First-principles data

r²SCAN predicts that Ba3Pb(SO4)4 [Pm] has an electron effective mass along b of 1.1 mₑ and an effective mass of electrons along the crystallographic c axis of 17 mₑ.

r2SCAN+rVV10 gives Ca4PI5 [C2/m] an electron effective mass along the a axis of 0.55 mₑ, an electron effective mass along b of 0.58 mₑ and an electron effective mass perpendicular to the ab plane of 0.80 mₑ.

r²SCAN gives K2Cd2Ge2O7 [P-31m] a m_e* in the ab plane of 0.32 mₑ and an effective mass of electrons along the crystallographic c axis of 0.34 mₑ.

r2SCAN+U+rVV10 gives Cl6NiPu [C2/m, no. 12] an electron effective mass along the a axis of 9.4 mₑ.

r2SCAN+rVV10 gives Br6KPrSr [P-31c, no. 163] a m_e* in the ab plane of 3.0 mₑ and an effective mass of electrons along the crystallographic c axis of 11 mₑ.

r²SCAN predicts that Ba2Nb2O7 [C2/m] has an effective mass of conduction electrons along a direction inclined 29° to the reciprocal lattice vector a* of 0.76 mₑ, an effective mass m_n* for electrons 29° away from the c axis of 0.79 mₑ and an electron effective mass along b of 0.93 mₑ.

r²SCAN gives Ge7H8N2O15 [C2/c, no. 15] an electron effective mass at 5° from c* of 0.41 mₑ, an electron effective mass along b of 0.44 mₑ and a conduction-band effective mass at 5° from the a axis of 0.45 mₑ.

r2SCAN+rVV10 predicts that C32H26CoF6N4O6 [P-1] has a conduction-band effective mass at 19° from the a axis of 2.0 mₑ and an effective electron mass m*_e (∥ [10−1]) of 3.8 mₑ.

r²SCAN gives lithium tetrafluoroberyllate (Li2BeF4) [R-3, no. 148] a m_e* in the ab plane of 0.77 mₑ and an effective mass of electrons along the crystallographic c axis of 0.76 mₑ.

r2SCAN+rVV10 gives AsKPRbZn2 [P3m1, no. 156] a m_e* in the ab plane of 0.12 mₑ and an effective mass of electrons along the crystallographic c axis of 0.28 mₑ.

r2SCAN+rVV10 predicts that C9H14N4O4 [P21] has an electron effective mass along b of 4.9 mₑ and an effective mass m_n* for electrons 4° away from [101] of 30 mₑ.

r2SCAN+U+rVV10 gives Br2Cs2I4V [P-1, no. 2] an effective mass of electrons at an angle of 8° to the crystallographic b axis of 2.4 mₑ, an effective mass of conduction electrons along a direction inclined 14° to the reciprocal lattice vector a* of 3.0 mₑ and an electron effective mass at 9° from c* of 11 mₑ.

r²SCAN predicts that O4PdY2 [Pbca, no. 61] has an electron effective mass along the a axis of 1.3 mₑ and an electron effective mass along b of 1.4 mₑ.

r2SCAN+rVV10 predicts that Tl3GeTe3 [P-1] has an effective mass m_n* for electrons 22° away from [11−1] of 0.24 mₑ, an effective mass m_n* for electrons 17° away from the c axis of 0.54 mₑ and an effective mass m_n* for electrons 12° away from [1−10] of 0.81 mₑ.

r2SCAN+rVV10 gives Br2I4Rb2Re [C2/m, no. 12] a conduction-band effective mass at 4° from the a axis of 2.0 mₑ, an electron effective mass at 4° from c* of 3.8 mₑ and an electron effective mass along b of 5.9 mₑ.

r2SCAN+U gives Ag2CrO2(PO4) [C2/m] an electron effective mass along b of 3.0 mₑ and an effective mass m_n* for electrons 6° away from [101] of 36 mₑ.

r²SCAN predicts that Ba3Ga2H6O18P6 [R-3, no. 148] has a m_e* in the ab plane of 0.90 mₑ and an effective mass of electrons along the crystallographic c axis of 0.76 mₑ.

r2SCAN+U gives C2MgO6V [R-3, no. 148] a m_e* in the ab plane of 3.6 mₑ and an effective mass of electrons along the crystallographic c axis of 4.7 mₑ.

r2SCAN+rVV10 gives Ca3SbTe [Cmce, no. 64] an effective mass of electrons along the crystallographic c axis of 0.48 mₑ, an electron effective mass along b of 0.70 mₑ and an electron effective mass along the a axis of 1.0 mₑ.

r²SCAN predicts that CsBa2Nb3O10 [P4/mmm] has a m_e* in the ab plane of 0.31 mₑ.

r²SCAN gives NbO6SrV [P3, no. 143] a m_e* in the ab plane of 8.2 mₑ and an effective mass of electrons along the crystallographic c axis of 42 mₑ.

r2SCAN+rVV10 predicts that In2NaPaSe4 [P2/m, no. 10] has an effective mass m_n* for electrons 2° away from [101] of 2.4 mₑ, an electron effective mass along b of 4.0 mₑ and an effective mass m_n* for electrons 9° away from [10−1] of 19 mₑ.

r²SCAN predicts that lanthanum orthophosphate (LaPO4) [Pnma, no. 62] has an electron effective mass along b of 9.0 mₑ, an effective mass of electrons along the crystallographic c axis of 11 mₑ and an electron effective mass along the a axis of 36 mₑ.

r²SCAN predicts that K4O5Tc [I4, no. 79] has a m_e* in the ab plane of 7.6 mₑ and an effective mass of electrons along the crystallographic c axis of 22 mₑ.